[DFT-r2SCAN] HfTa2C2 [R-3m]: bulk modulus = 261 GPa
[DFT-PBEsol] Na4In4AsP3 [P1]: bulk modulus = 33 GPa
[DFT-r2SCAN] La2RuIrB2N2 [P-4m2]: bulk modulus = 185 GPa
[DFT-r2SCAN] K3Cr11S18 [C2/m]: bulk modulus = 60 GPa